| formula | space group | functional | result |
|---|---|---|---|
| tetragonal CaYFe₂O₅ | #123 | PET-OMat-S (machine-learned potential) | unit cell volume (Z = 1) 113.4 Å³ |
| rhombohedral VMo₆ | #166 | N12 | unit cell volume (hexagonal axes, 21 atoms) 317.2 Å³ |